{"compound": "In₄S₂Se₃Te", "space_group": "Pm", "method": "r²SCAN+D4", "unit cell volume (10 atoms) [Å³]": 268.7}
{"compound": "HgZn₂Se₂S", "space_group": "Cmc2₁", "method": "r²SCAN+rVV10", "unit cell volume [Å³]": 559.2, "number of atoms in the cell": 24}